{"formula": "ZrTi6Sn4", "sg": "R-3m", "case": "+1% isotropic strain within the (0001) plane", "xc": "r²SCAN", "strain normal to the (0001) plane [%]": -0.488}
{"formula": "ordered Sn0.25Ge0.75", "sg": "R3m", "case": "-0.5% isotropic strain within the (0001) plane", "xc": "r²SCAN", "strain normal to the (0001) plane [%]": 0.201}